Calculated properties

formula & symmetry & case & theory & cleavage energy E_cl [J/m²] \\
\hline
Mo2SSeTe2 & C2/m & sheet, 1 layer & HSE06+D3 & 0.35 \\
Te5Ti & No. 63 & 2D sheet, 2L & r²SCAN+D3(BJ) & 0.33 \\
In2SeTe & No. 186 & 2D sheet, 2L & vdW-DF2 & 0.23 \\
Cl2Se2Th & No. 12 & 2D sheet, 2L & rVV10 & 0.30 \\